Calculated properties

MgZn5SSe5 (Pm) by N12-SX -> calculated widest gap near the Fermi level 2.794 eV, calculated gap between filled and empty levels 2.794 eV
BaCaPd2Si2 (P4mm), on the lattice of BaCaNi2Si2 by DFT (PBEsol) -> density of states within about 0.2 eV of the Fermi level 0.668 states/eV per atom
CaYAu2Ga4 (Amm2) by PET-OMat-S (machine-learned potential) -> lowest optical phonon at the zone centre (negative if imaginary) 62.57 cm⁻¹
Co$_4$SnS$_8$ (cobalt tin sulfide) (F$\bar{4}$3m, cubic), at 300 K by DFT (r2SCAN) -> cubic forces at classical thermal displacements percent of harmonic 15, four phonon percent of heat carrying phonons scattering 2, tunnelling percent of conductivity 2
BaNd$_2$PtO$_5$ (barium neodymium platinum oxide) (P4/mbm, tetragonal), (101) face, top layer Nd, then 2 O, from the bulk band edges by hybrid DFT (HSE06) (remark: 4f levels left out) -> surface ionization energy 4.8 eV
Hf3Zr3CuSb2 (P-62m) by DFT (r2SCAN) -> colour CIELAB (L*) 77, colour CIELAB (a*) -2, colour CIELAB (b*) 5, colour CIELAB (C*) 5
Ti-Ag compound Ti$_2$Ag (I4/mmm, tetragonal), -2% uniaxial strain along [100] by DFT (r2SCAN) -> density of states within about 0.2 eV of the Fermi level 0.692 states/eV per atom, mean Fermi velocity 3.364 10⁵ m/s, energy relative to the unstrained cell 2.766 meV/atom, uniaxial stress, positive in tension -2.136 GPa
La$_7$OsCl$_{12}$ (lanthanum osmium chloride) (R$\bar{3}$, rhombohedral) by hybrid DFT (HSE06) -> sizes of the largest moments within atomic spheres (La) 0.19 μB